Simulation summary

compound & theory & E$_c$ − E$_F$ at the interface [eV] \\
\hline
wurtzite-structured BeO(10−10) with a W(110) overlayer & r²SCAN+rVV10 with HSE06 band edges & 5.24 \\